DFT results

Compound; Space group; Theory; Result
Hf2I3Br3; P-62m, #189; r2SCAN+rVV10; energy separation between the two highest valence bands 2.97 eV
LaMnPdSi2; I-4m2; r2SCAN + SOC; "local orbital moment on Pd for spin quantisation along the c axis 0.012 μB; Pd orbital moment for magnetization along the a axis 0.010 μB"
intermetallic CaPdAl; Pbcm, #57; r²SCAN; "bare Drude plasma energy 3.81 eV; lowest unscreened intraband plasma energy over electric-field directions 2.41 eV; energy of the lowest-lying plasmon 11.66 eV; plasmonic quality factor −ε_1/ε_2 at 633 nm 0.47; solar energy absorption of an opaque layer 38 %; daylight transmission at 10 nm thickness 32 %"
F-43m zinc selenide (110) on a P42/mnm manganese(II) fluoride (100) substrate; -; r2SCAN+rVV10 with HSE06 band edges; "valence-band offset (ZnSe minus MnF2) 1.14 eV; conduction-band offset (ZnSe minus MnF2) -1.33 eV"